First-principles data

We ran r²SCAN+rVV10 on AmBrCl2 (Pm, No. 6) and found that its mean atomic volume is 26.1 Å³/atom. When Mg3Cd (Pm-3m) is calculated with DFT-PBEsol, the mean atomic volume is 21.4 Å³/atom. When Fr2AgBr5 (I4mm) is calculated with r²SCAN+rVV10, the mean atomic volume is 38.1 Å³/atom. We ran DFT-r2SCAN on LaPaC2 (R-3m, No. 166) and found that its mean atomic volume is 18.3 Å³/atom. When HgCd2Te2Se (Cmc21, No. 36) is calculated with r²SCAN+rVV10, the mean atomic volume is 32.6 Å³/atom. When RbCoOsP2 (I-4m2, No. 119) is calculated with DFT-r2SCAN, the mean atomic volume is 20.2 Å³/atom. When NH4Cu(HSeO3)2Cl (Pnma, No. 62) is calculated with r²SCAN+U, the mean atomic volume is 11.6 Å³/atom. We ran r²SCAN+rVV10 on PbCd3O2(OH)4F2 (P2/m, No. 10) and found that its mean atomic volume is 11.1 Å³/atom.